Computed values

[r2SCAN, from the Fermi surface] CsSrLaNi6P6 (#129): mean plasma energy ħω_p = 4.03 eV